Crystal	Symmetry	Method	Result
In$_2$GaAlS$_6$	C2/c, No. 15	DFT (r2SCAN)	effective mass of holes in the b direction 1.4 m_e; m* of holes at 13° from the normal to (100) 2.1 m_e; m* of holes at 13° from the c-axis 4.8 m_e
Cs$_3$Zr$_7$BCl$_{20}$	R-3c, No. 167	r²SCAN+rVV10	in-plane (ab) hole effective mass 8.3 m_e; hole effective mass along [001] 6.6 m_e
Na$_2$CoFeF$_8$	Cmmm, No. 65	r²SCAN+U	m*$_h$,a 1.9 m_e; hole effective mass along [001] 11 m_e
NaPbB$_5$O$_9$	P2$_1$/c, No. 14	DFT (r2SCAN)	hole effective mass at 2° from the a axis 5.4 m_e; effective mass of holes in the b direction 10 m_e; hole effective mass at 2 degrees from the direction perpendicular to the ab plane 19 m_e
Sr$_2$Fe(CO$_3$)F$_5$	P2$_1$/c, No. 14	r²SCAN+U	hole effective mass at 2° from the a axis 4.0 m_e; hole effective mass at 2 degrees from the direction perpendicular to the ab plane 16 m_e
Fr$_2$AgF$_8$	I4/mmm, No. 139	DFT (r2SCAN)	hole effective mass along [001] 4.8 m_e
CaGaSbO$_5$	C2/c, No. 15	DFT (r2SCAN)	hole effective mass at 11 degrees from the direction perpendicular to the ab plane 1.6 m_e; effective mass of holes in the b direction 4.1 m_e; hole effective mass at 11° from the a axis 6.4 m_e
CsKMnCl$_4$	P2$_1$/m, No. 11	r²SCAN+U+rVV10	effective mass of holes in the b direction 0.70 m_e; m*$_h$,a 20 m_e